Computed values

CASN (space group P21); r2SCAN meta-GGA; lattice vibrational free energy at 50 K 92 meV atom⁻¹; lattice vibrational free energy at 100 K 91 meV atom⁻¹; lattice vibrational free energy at 200 K 86 meV atom⁻¹; lattice vibrational free energy at 298 K 76 meV atom⁻¹; lattice vibrational free energy at 600 K 13 meV atom⁻¹; lattice vibrational free energy at 1000 K -122 meV atom⁻¹
LiZnP (space group F-43m), at 300 K; r2SCAN meta-GGA; median MFP of heat-carrying phonons 130 nm; thermal-conductivity-weighted median phonon group velocity 3.6 km/s; median τ of heat-carrying phonons 36 ps
BaBi6O4(PO4)4 (space group P-1), negative charge carriers (e⁻); HSE06 + spin-orbit coupling; 600 K Seebeck coefficient when doped to 1e+18 carriers per cubic centimeter -727 μV/K; 600 K Seebeck coefficient when doped to 1e+19 carriers per cubic centimeter -528 μV/K; 600 K Seebeck coefficient when doped to 1e+20 carriers per cubic centimeter -329 μV/K; 600 K Seebeck coefficient when doped to 1e+21 carriers per cubic centimeter -126 μV/K
CsAcMnTe3 (space group P21/m); r2SCAN+rVV10; main component Vzz of the EFG tensor at Cs -3.30 ×10²¹ V/m²; asymmetry parameter η of the Cs EFG tensor 0.21; magnitude of CQ(Cs) 0.274 MHz; highest Cs NQR frequency 0.058 MHz; main component Vzz of the EFG tensor at Mn -2.23 ×10²¹ V/m²; asymmetry parameter η of the Mn EFG tensor 0.42
KCu3F9 (space group Amm2); r2SCAN meta-GGA; PDOS(EF) of copper 3d orbitals per eV per atom of Cu 0.22; PDOS(EF) of fluorine 2p orbitals per eV per atom of F 0.030
SnGe3SeTe3 (space group Pm), -0.5% (001) biaxial strain; rVV10 (remark: without LO-TO splitting); highest optical phonon frequency at Γ 193 cm^-1
Cd6S5Te (space group R3), +1% uniaxial strain along [1-100], other dimensions held; DFT (PBEsol); effective mass of electrons 0.10 m₀
HgZnTe2 (space group I-42d); r2SCAN shifted to the HSE06 gap + spin-orbit coupling; n(E ⊥ c) at 589 nm 3.61; refractive index n in the crystallographic c direction at λ = 589 nm 3.56
Tl3CaNi2F9 (space group P-3m1); r2SCAN+U; spacing between the uppermost valence band and the next one of like spin 0.11 eV
SrMg2Bi2 (space group P-3m1), temp. 300 K; r2SCAN+rVV10; 50% thermal conductivity accumulation frequency 44 cm^-1; 90% thermal conductivity accumulation frequency 76 cm^-1
Mg5Pt4Cu (space group P4/mmm); r2SCAN meta-GGA; shear modulus μ 57.5 GPa; elastic modulus (E) 149 GPa; Poisson's ratio σ 0.29; calculated density 10.4 g/cc; modulus of hydrostatic compression 119 GPa; universal anisotropy index (5G_V/GR + KV/KR − 6) 1.5
Ca4Ti3O10 (space group Pbca); r2SCAN shifted to the HSE06 gap; a-axis refractive index at 589 nm 2.21; refractive index for 589 nm light polarised parallel to the b-axis 2.21; refractive index n in the crystallographic c direction at λ = 589 nm 2.23
Li4SSe (space group P4/mmm); PET-MAD-S 1.6 (machine-learned potential); E_f -1.48 eV/atom
Ag2CdSiSe3S (space group Cm); r2SCAN+rVV10; centroid of the Ag-projected phonon DOS 72 cm^-1; centroid of the Cd-projected phonon DOS 92 cm^-1; centroid of the Si-projected phonon DOS 359 cm^-1; centroid of the Se-projected phonon DOS 152 cm^-1; centroid of the S-projected phonon DOS 261 cm^-1
Na2MnPuS4 (space group P2/m); r2SCAN meta-GGA; highest spin moment in any atom-centred sphere 4.35 μ_B
zeta-Ti4N3; r2SCAN meta-GGA; line resistivity at 8 nm linewidth and 300 K (square cross-section, r2SCAN with any spin-orbit coupling correction) 44.4 μΩ·cm; electron Drude lifetime τD at T = 300 K from r2SCAN, with spin–orbit correction if any 9.3 fs; ρph(77 K) from Ziman's formula (r2SCAN, with any SOC correction) 2.39 μΩ·cm; plasma frequency (r2SCAN, with any SOC correction) 3.64 eV; temperature coefficient of the phonon-limited resistivity at 300 K (r2SCAN, with any spin-orbit correction) 0.458 % per K; maximum-to-minimum directional resistivity ratio from r2SCAN with any spin-orbit coupling correction 1.48
SnSO4 (space group Pnma); derived from HSE06, and from the study of self-trapping (r2SCAN+rVV10, with the carrier's self-interaction removed), with any spin-orbit correction; calculated conduction band minimum relative to the small hole polaron level, with any spin-orbit correction to Eg 2.97 eV
hexagonal WB2 (0001) contact to tetragonal AgAlSe2 (103); r2SCAN+rVV10 with HSE06 band edges (remark: this method failed a lab check: a barrier's change between two metals on one substrate); φBn 0.875 eV; φBp 1.44 eV
2H-tin(IV) sulfide (space group P-3m1), temperature: 300, mass of: S, mass: 79.0; Boltzmann equation in r2SCAN+rVV10, with S's mass set to 79; relative coherence contribution to the lattice thermal conductivity at 300 K (BTE, r2SCAN, one element's mass changed) 0.82 %; 4-phonon to total scattering rate ratio τ_4ph⁻¹/τ_tot⁻¹ for heat-carrying modes with one element's mass rescaled (phonon BTE, r2SCAN, 300 K) 4.5 %; phonon MFP at 50% κL accumulation at 300 K from the r2SCAN BTE with the atomic mass of one element modified 33.9 nm; κph,a (300 K, r2SCAN BTE, modified mass for one atomic species) 13.33 W/m·K; r2SCAN lattice thermal conductivity κ_lat in the b direction at 300 K from the Boltzmann transport equation with one element's mass altered 13.33 W/m·K; lattice thermal conductivity along the c axis at 300 K (BTE, r2SCAN, one element's mass modified) 1.74 W/m·K
CaIrAl2 (space group Pnma); r2SCAN meta-GGA; elastic modulus c11 189 GPa; elastic modulus c12 73.4 GPa; elastic modulus c13 65.7 GPa; elastic modulus c22 174 GPa; elastic modulus c23 85.0 GPa; elastic modulus c33 136 GPa
ZrTiZnGa (space group I-4m2), -3.6% (001) biaxial strain; r2SCAN meta-GGA; volume per atom 16.4 Å³/atom
BaAl2 (space group Fd-3m); PET-OMAD-S (machine-learned potential); volume per atom 24.8 Å³/atom
MgFe2PdO6 (space group Pna21); r2SCAN+U; max. atomic moment 3.73 μ_B; magnetization 0.00 T; energy change from FM to the most stable non-FM ordering -185 meV per magnetic atom
LiYbSb (space group Pnma); r2SCAN + spin-orbit coupling (remark: The undoped crystal's own electrons and holes change the coefficient by 10 μV/K or more up to 10²¹ per cm³ at 300 K, up to 10²¹ at 600 K and up to 10²¹ at 900 K, and the second set's often at heavier doping and lower temperature too. Those values, of which some even have their sign reversed, hang on the overlap, and on giving electrons and holes the same relaxation time. r2SCAN can close a real gap; The holes are so heavy that they may hop rather than move in bands, which the calculation assumes); undoped electrical conductivity over relaxation time along the c axis at 300 K 36 ×10¹⁸ per Ω m s; undoped electrical conductivity over relaxation time along the c axis at 600 K 66 ×10¹⁸ per Ω m s; undoped electrical conductivity over relaxation time along the c axis at 900 K 89 ×10¹⁸ per Ω m s